Simulation summary

Calculations on TaVMoC2 (R3m) with r²SCAN yield a volume of the conventional unit cell (hexagonal axes, Z = 3) of 171.6 Å³.